Simulation summary

r²SCAN predicts that Cu3HILa4Si3 (P3m1) has a cell volume of 266.4 Å³ and a number of formula units Z of 1.
r²SCAN predicts that Na2PtTe2 (Cmc21) has a cell volume of 549.6 Å³ and a number of atoms in the cell of 20.
r²SCAN predicts that K3NbSe4 (potassium niobium selenide) (R3c) has a cell volume (hexagonal axes, Z = 6) of 1565 Å³.
SOGGA11 gives VW intermetallic (P21/m) a cell volume of 60.53 Å³ and a number of formula units Z of 2.
r²SCAN+U gives Fe2AlSb3O12 (Cmmm) a cell volume (36 atoms) of 389.5 Å³.
LDA gives HfOsCoGa intermetallic (F-43m) a cell volume (16 atoms) of 224.2 Å³ and a volume per atom of 14.01 Å³.
r²SCAN gives TlPdSe2 (thallium palladium selenide) (Cmcm) a cell volume of 419.4 Å³ and a number of formula units Z of 4.
EAM (force field) predicts that W4Cu3 (Fmm2) (remark: doubtful: it relaxed to a cell whose proportions differ from the given one's by over 8%) has a cell volume of 420.9 Å³ and a number of atoms in the cell of 28.
r²SCAN+rVV10 gives ordered Mg0.5Cd0.5Te (P-4m2) a cell volume (4 atoms) of 135.9 Å³ and a volume per atom of 33.97 Å³.
GGA-PBE gives GeSi (P21) a cell volume of 703.1 Å³ and a number of formula units Z of 16.
r²SCAN+rVV10 gives Sr3Bi2O (strontium bismuth oxide) (Cmcm) a cell volume of 732.7 Å³ and a number of atoms in the cell of 24.
r²SCAN+D4 gives MgIn2Se2Te2 (P1) a cell volume (7 atoms) of 223.4 Å³ and a volume per atom of 31.91 Å³.
r²SCAN gives Cu8Al3 (C2/m) a cell volume of 267.0 Å³ and a number of atoms in the cell of 22.
GGA-PBEsol predicts that CrMnB2 (chromium manganese boride) (Amm2) has a cell volume of 64.88 Å³, a number of atoms in the cell of 8 and a volume per atom of 8.110 Å³.
PET-OMAD-S (machine-learned potential) gives Ga8N2P5Sb (R3m) a cell volume (hexagonal axes, 48 atoms) of 896.2 Å³.
revTPSS predicts that Sc2Te (scandium telluride) (P-3m1) has a cell volume (Z = 1) of 77.80 Å³.